Calculations on O vacancy in Zn4V2O9 [P21] (site 2a at 0.01 0.18 0.08) with r²SCAN with HSE06 band edges (remark: further charges may be stable) yield a zero phonon line (hole capture at charge +1) of 2.56 eV, a relaxation energy (hole capture at charge +1) of 0.86 eV, a mean phonon energy (hole capture at charge +1) of 72 meV, a lower bound on the Huang Rhys factor (hole capture at charge +1) of 12.0, a classical barrier to nonradiative capture (hole capture at charge +1) of 0.83 eV and an emission peak if radiative (hole capture at charge +1) of 1.70 eV.

With r²SCAN with HSE06 band edges, we obtain for Sb on Sn's site in chalcopyrite ZnSnP2 [I-42d] a zero phonon line (hole capture at charge 0) of 1.18 eV, a relaxation energy (hole capture at charge 0) of 0.18 eV, a mean phonon energy (hole capture at charge 0) of 33 meV, a lower bound on the Huang Rhys factor (hole capture at charge 0) of 5.3, a classical barrier to nonradiative capture (hole capture at charge 0) of 1.43 eV and an emission peak if radiative (hole capture at charge 0) of 1.01 eV.

Calculations on a silicon-for-gallium substitution (Si_Ga) in orthorhombic GaYBa₂Te₅ [Cmc2₁] with r²SCAN+rVV10 with HSE06 band edges (remark: further charges may be stable) yield a zero phonon line (hole capture at charge 0) of 0.68 eV, a relaxation energy (hole capture at charge 0) of 0.22 eV, a mean phonon energy (hole capture at charge 0) of 22 meV, a lower bound on the Huang Rhys factor (hole capture at charge 0) of 10.0, a classical barrier to nonradiative capture (hole capture at charge 0) of 0.24 eV and an emission peak if radiative (hole capture at charge 0) of 0.46 eV.

With r²SCAN with HSE06 band edges, we obtain for Ca on Ti's site in CaTiTeO6 [P312] (remark: further charges may be stable) a zero phonon line (electron capture at charge -1) of 2.05 eV, a relaxation energy (electron capture at charge -1) of 1.31 eV, a mean phonon energy (electron capture at charge -1) of 58 meV, a lower bound on the Huang Rhys factor (electron capture at charge -1) of 22.4, a classical barrier to nonradiative capture (electron capture at charge -1) of 0.11 eV and an emission peak if radiative (electron capture at charge -1) of 0.74 eV.

With r²SCAN+rVV10 with HSE06 band edges, we obtain for a selenium interstitial (Seᵢ) in orthorhombic In₂SrSe₄ [Fddd] (remark: further charges may be stable) a zero phonon line (hole capture at charge -2) of 1.52 eV, a relaxation energy (hole capture at charge -2) of 0.63 eV, a mean phonon energy (hole capture at charge -2) of 10 meV, a lower bound on the Huang Rhys factor (hole capture at charge -2) of 61.7, a classical barrier to nonradiative capture (hole capture at charge -2) of 0.32 eV and an emission peak if radiative (hole capture at charge -2) of 0.89 eV.

With DD-RSH-CAM, we obtain for a hydrogen interstitial (Hᵢ) in wolframite-type gallium tantalate (remark: further charges may be stable) a zero phonon line (hole capture at charge 0) of 5.55 eV, a relaxation energy (hole capture at charge 0) of 1.25 eV, a mean phonon energy (hole capture at charge 0) of 76 meV, a lower bound on the Huang Rhys factor (hole capture at charge 0) of 16.3, a classical barrier to nonradiative capture (hole capture at charge 0) of 3.71 eV and an emission peak if radiative (hole capture at charge 0) of 4.30 eV.

Calculations on a missing oxygen atom (V_O) in monoclinic MgSr₂TeO₆ [C2/m] (8j site at (0.02, 0.26, 0.28)) with r²SCAN with HSE06 band edges (remark: further charges may be stable) yield a zero phonon line (electron capture at charge +1) of 2.32 eV, a relaxation energy (electron capture at charge +1) of 1.33 eV, a mean phonon energy (electron capture at charge +1) of 61 meV, a lower bound on the Huang Rhys factor (electron capture at charge +1) of 21.8, a classical barrier to nonradiative capture (electron capture at charge +1) of 0.19 eV and an emission peak if radiative (electron capture at charge +1) of 0.99 eV.

With r²SCAN with HSE06 band edges, we obtain for N on B's site in Sr2CaBN3 [P4/mmm] (remark: further charges may be stable) a zero phonon line (hole capture at charge -1) of 1.39 eV, a relaxation energy (hole capture at charge -1) of 0.94 eV, a mean phonon energy (hole capture at charge -1) of 97 meV and a classical barrier to nonradiative capture (hole capture at charge -1) of 0.05 eV.

With r²SCAN+rVV10 with HSE06 band edges, we obtain for O on F's site in CH10AlFN2O6P2 [Cmcm] (remark: further charges may be stable) a zero phonon line (electron capture at charge 0) of 4.64 eV, a relaxation energy (electron capture at charge 0) of 1.66 eV, a mean phonon energy (electron capture at charge 0) of 85 meV, a lower bound on the Huang Rhys factor (electron capture at charge 0) of 19.5, a classical barrier to nonradiative capture (electron capture at charge 0) of 1.34 eV and an emission peak if radiative (electron capture at charge 0) of 2.98 eV.

Calculations on a copper interstitial (Cuᵢ) in triclinic sodium metaphosphate [P-1] with r²SCAN with HSE06 band edges yield a zero phonon line (electron capture at charge +2) of 5.59 eV, a relaxation energy (electron capture at charge +2) of 1.79 eV, a mean phonon energy (electron capture at charge +2) of 63 meV, a classical barrier to nonradiative capture (electron capture at charge +2) of 2.02 eV, an emission peak if radiative (electron capture at charge +2) of 3.81 eV and an emission width at 300 K (electron capture at charge +2) of 0.86 eV.

With r²SCAN with HSE06 band edges, we obtain for a lithium-for-magnesium substitution (Li_Mg) in orthorhombic Mg₂AsN₃ [Cmc2₁] (remark: further charges may be stable) a zero phonon line (electron capture at charge 0) of 3.07 eV, a relaxation energy (electron capture at charge 0) of 0.80 eV, a mean phonon energy (electron capture at charge 0) of 63 meV, a lower bound on the Huang Rhys factor (electron capture at charge 0) of 12.7, a classical barrier to nonradiative capture (electron capture at charge 0) of 1.60 eV and an emission peak if radiative (electron capture at charge 0) of 2.27 eV.

With r²SCAN+rVV10 with HSE06 band edges, we obtain for a tellurium-on-zinc antisite (Te_Zn) in orthorhombic ordered ZnTe₀.₈S₀.₂ [Imm2] (Wyckoff position 2a (0, 0, 0)) a zero phonon line (hole capture at charge -1) of 1.28 eV, a relaxation energy (hole capture at charge -1) of 0.63 eV, a mean phonon energy (hole capture at charge -1) of 12 meV, a lower bound on the Huang Rhys factor (hole capture at charge -1) of 52.1, a classical barrier to nonradiative capture (hole capture at charge -1) of 0.17 eV and an emission peak if radiative (hole capture at charge -1) of 0.66 eV.

With r²SCAN+rVV10 with HSE06 band edges, we obtain for an aluminum interstitial (Alᵢ) in tetragonal Al₂CaTe₄ [P4/nbm] (remark: further charges may be stable) a zero phonon line (electron capture at charge +2) of 1.70 eV, a relaxation energy (electron capture at charge +2) of 0.46 eV, a mean phonon energy (electron capture at charge +2) of 21 meV, a lower bound on the Huang Rhys factor (electron capture at charge +2) of 22.1, a classical barrier to nonradiative capture (electron capture at charge +2) of 0.82 eV and an emission peak if radiative (electron capture at charge +2) of 1.24 eV.

Calculations on an oxygen interstitial (Oᵢ) in tetragonal rutile tin dioxide with r²SCAN with HSE06 band edges yield a zero phonon line (electron capture at charge +1) of 2.07 eV, a relaxation energy (electron capture at charge +1) of 0.79 eV, a mean phonon energy (electron capture at charge +1) of 62 meV, a lower bound on the Huang Rhys factor (electron capture at charge +1) of 12.8, a classical barrier to nonradiative capture (electron capture at charge +1) of 0.52 eV and an emission peak if radiative (electron capture at charge +1) of 1.28 eV.

With r²SCAN with HSE06 band edges, we obtain for an arsenic-on-aluminum antisite (As_Al) in wurtzite aluminum arsenide (remark: further charges may be stable) a zero phonon line (electron capture at charge +1) of 1.46 eV, a relaxation energy (electron capture at charge +1) of 0.17 eV, a mean phonon energy (electron capture at charge +1) of 34 meV, a lower bound on the Huang Rhys factor (electron capture at charge +1) of 5.0, a classical barrier to nonradiative capture (electron capture at charge +1) of 2.45 eV and an emission peak if radiative (electron capture at charge +1) of 1.29 eV.

With r²SCAN with HSE06 band edges, we obtain for an oxygen-for-arsenic substitution (O_As) in monoclinic Be₂Ge₂As₃P [C2] (direct coordinates 0.25 0.24 0.22, Wyckoff symbol 4c) a zero phonon line (electron capture at charge 0) of 0.73 eV, a relaxation energy (electron capture at charge 0) of 0.42 eV, a mean phonon energy (electron capture at charge 0) of 28 meV, a lower bound on the Huang Rhys factor (electron capture at charge 0) of 15.2 and a classical barrier to nonradiative capture (electron capture at charge 0) of 0.06 eV.

Calculations on a selenium-on-zinc antisite (Se_Zn) in monoclinic ordered ZnTe₀.₅Se₀.₅ [Cm] (Wyckoff position 2a (0.24, 0, 0.75)) with r²SCAN+rVV10 with HSE06 band edges yield a zero phonon line (hole capture at charge -1) of 1.41 eV, a relaxation energy (hole capture at charge -1) of 0.86 eV, a mean phonon energy (hole capture at charge -1) of 9 meV, a lower bound on the Huang Rhys factor (hole capture at charge -1) of 90.2, a classical barrier to nonradiative capture (hole capture at charge -1) of 0.09 eV and an emission peak if radiative (hole capture at charge -1) of 0.55 eV.

Calculations on a nitrogen-for-oxygen substitution (N_O) in orthorhombic Nb₂Ba₂O₇ [Cmc2₁] (Wyckoff position 4a (0, 0.15, 0.98)) with r²SCAN with HSE06 band edges yield a zero phonon line (electron capture at charge 0) of 2.35 eV, a relaxation energy (electron capture at charge 0) of 1.35 eV, a mean phonon energy (electron capture at charge 0) of 52 meV, a lower bound on the Huang Rhys factor (electron capture at charge 0) of 25.8, a classical barrier to nonradiative capture (electron capture at charge 0) of 0.18 eV and an emission peak if radiative (electron capture at charge 0) of 1.00 eV.

Calculations on a zirconium-for-yttrium substitution (Zr_Y) in monoclinic Cs₃YP₂O₈ [P2₁] (Wyckoff position 2a (0.16, 0.15, 0.66)) with r²SCAN with HSE06 band edges yield a zero phonon line (hole capture at charge 0) of 5.21 eV, a relaxation energy (hole capture at charge 0) of 1.60 eV, a mean phonon energy (hole capture at charge 0) of 67 meV, a lower bound on the Huang Rhys factor (hole capture at charge 0) of 23.8, a classical barrier to nonradiative capture (hole capture at charge 0) of 2.05 eV and an emission peak if radiative (hole capture at charge 0) of 3.62 eV.

With r²SCAN with HSE06 band edges, we obtain for a nitrogen-for-oxygen substitution (N_O) in monoclinic Bi₂O₆S [C2/c] (on the 8f position with (x, y, z) = (0.09, 0.36, 0.78)) (remark: further charges may be stable) a zero phonon line (electron capture at charge 0) of 3.10 eV, a relaxation energy (electron capture at charge 0) of 1.20 eV, a mean phonon energy (electron capture at charge 0) of 67 meV, a lower bound on the Huang Rhys factor (electron capture at charge 0) of 18.0, a classical barrier to nonradiative capture (electron capture at charge 0) of 0.75 eV and an emission peak if radiative (electron capture at charge 0) of 1.90 eV.

With r²SCAN+rVV10 with HSE06 band edges, we obtain for Cd on Ho's site in CsHoCdTe3 [Cmcm] (remark: further charges may be stable) a zero phonon line (electron capture at charge 0) of 1.77 eV, a relaxation energy (electron capture at charge 0) of 0.69 eV, a mean phonon energy (electron capture at charge 0) of 11 meV, a lower bound on the Huang Rhys factor (electron capture at charge 0) of 60.8, a classical barrier to nonradiative capture (electron capture at charge 0) of 0.42 eV and an emission peak if radiative (electron capture at charge 0) of 1.08 eV.

With HSE06, we obtain for a nitrogen interstitial (Nᵢ) in monoclinic ordered Sc₀.₂₅Ga₀.₇₅N [Cm] a zero phonon line (electron capture at charge +1) of 1.83 eV and a relaxation energy (electron capture at charge +1) of 1.19 eV.

With r²SCAN with HSE06 band edges, we obtain for a missing barium atom (V_Ba) in rhombohedral Zr₇Ba₂O₁₆ [R-3] a zero phonon line (electron capture at charge +1) of 4.05 eV, a relaxation energy (electron capture at charge +1) of 1.40 eV, a mean phonon energy (electron capture at charge +1) of 80 meV, a lower bound on the Huang Rhys factor (electron capture at charge +1) of 17.5, a classical barrier to nonradiative capture (electron capture at charge +1) of 1.25 eV and an emission peak if radiative (electron capture at charge +1) of 2.64 eV.

With r²SCAN with HSE06 band edges, we obtain for a missing gallium atom (V_Ga) in CuPt-type In₀.₅Ga₀.₅P a zero phonon line (hole capture at charge -3) of 0.80 eV, a relaxation energy (hole capture at charge -3) of 0.11 eV, an emission peak if radiative (hole capture at charge -3) of 0.69 eV and an emission width at 300 K (hole capture at charge -3) of 0.18 eV.

Calculations on a missing zinc atom (V_Zn) in clinopyroxene ZnCaGe₂O₆ [C2/c] with r²SCAN with HSE06 band edges yield a zero phonon line (electron capture at charge -1) of 2.83 eV, a relaxation energy (electron capture at charge -1) of 1.10 eV, a mean phonon energy (electron capture at charge -1) of 63 meV, a lower bound on the Huang Rhys factor (electron capture at charge -1) of 17.6, a classical barrier to nonradiative capture (electron capture at charge -1) of 0.67 eV and an emission peak if radiative (electron capture at charge -1) of 1.72 eV.

With r²SCAN with HSE06 band edges, we obtain for interstitial H in sulvanite Cu3VS4 [P-43m] a zero phonon line (electron capture at charge +1) of 1.14 eV, a relaxation energy (electron capture at charge +1) of 0.15 eV, a mean phonon energy (electron capture at charge +1) of 59 meV, a classical barrier to nonradiative capture (electron capture at charge +1) of 1.67 eV, an emission peak if radiative (electron capture at charge +1) of 0.99 eV and an emission width at 300 K (electron capture at charge +1) of 0.24 eV.

Calculations on a palladium substitutional (Pd_C) in cubic carbon [Fd-3m] with DD-RSH-CAM yield a zero phonon line (electron capture at charge +1) of 3.06 eV, a relaxation energy (electron capture at charge +1) of 0.29 eV, a mean phonon energy (electron capture at charge +1) of 83 meV, a lower bound on the Huang Rhys factor (electron capture at charge +1) of 3.6, a classical barrier to nonradiative capture (electron capture at charge +1) of 6.47 eV and an emission peak if radiative (electron capture at charge +1) of 2.76 eV.

With r²SCAN with HSE06 band edges, we obtain for interstitial Ti in PbTiO3 [C2/c] (remark: further charges may be stable) a zero phonon line (hole capture at charge +3) of 2.49 eV, a relaxation energy (hole capture at charge +3) of 0.91 eV, a mean phonon energy (hole capture at charge +3) of 66 meV, a lower bound on the Huang Rhys factor (hole capture at charge +3) of 13.7, a classical barrier to nonradiative capture (hole capture at charge +3) of 0.69 eV and an emission peak if radiative (hole capture at charge +3) of 1.58 eV.

Calculations on a fluorine-for-selenium substitution (F_Se) in bulk Janus 3R-molybdenum sulfide selenide with r²SCAN+rVV10 with HSE06 band edges yield a zero phonon line (electron capture at charge +1) of 0.71 eV, a relaxation energy (electron capture at charge +1) of 0.25 eV, a mean phonon energy (electron capture at charge +1) of 23 meV, a lower bound on the Huang Rhys factor (electron capture at charge +1) of 10.7, a classical barrier to nonradiative capture (electron capture at charge +1) of 0.22 eV and an emission peak if radiative (electron capture at charge +1) of 0.47 eV.

Calculations on a carbon-for-oxygen substitution (C_O) in triclinic Te₂O₃F₂ [P-1] (2i site at (0.01, 0.87, 0.7)) with r²SCAN+rVV10 with HSE06 band edges (remark: further charges may be stable) yield a zero phonon line (electron capture at charge -1) of 2.43 eV, a relaxation energy (electron capture at charge -1) of 1.43 eV, a mean phonon energy (electron capture at charge -1) of 37 meV, a lower bound on the Huang Rhys factor (electron capture at charge -1) of 38.2, a classical barrier to nonradiative capture (electron capture at charge -1) of 0.17 eV and an emission peak if radiative (electron capture at charge -1) of 1.00 eV.

Calculations on a nitrogen-for-sulfur substitution (N_S) in triclinic ordered GeSe₀.₂₅S₀.₇₅ [P-1] (2i site at (0.21, 0.69, 0.15)) with HSE06 (remark: further charges may be stable) yield a zero phonon line (electron capture at charge 0) of 1.45 eV, a relaxation energy (electron capture at charge 0) of 0.45 eV, a mean phonon energy (electron capture at charge 0) of 40 meV, a lower bound on the Huang Rhys factor (electron capture at charge 0) of 11.3, a classical barrier to nonradiative capture (electron capture at charge 0) of 0.55 eV and an emission peak if radiative (electron capture at charge 0) of 1.00 eV.

With DD-RSH-CAM, we obtain for a tantalum interstitial (Taᵢ) in zinc-blende gallium arsenide a zero phonon line (hole capture at charge +1) of 1.02 eV, a relaxation energy (hole capture at charge +1) of 0.22 eV, a mean phonon energy (hole capture at charge +1) of 23 meV, a lower bound on the Huang Rhys factor (hole capture at charge +1) of 9.5, a classical barrier to nonradiative capture (hole capture at charge +1) of 0.75 eV and an emission peak if radiative (hole capture at charge +1) of 0.81 eV.